First-principles data

Within r2SCAN with HSE06 band edges, H_{i} in bismuth magnesium vanadium oxide BiMgVO5 [P21/c, monoclinic] is found to have a N_unpaired (q = +1) of 0.00, a N_unpaired (q = 0) of 1 and a N_unpaired (q = -1) of 0.00.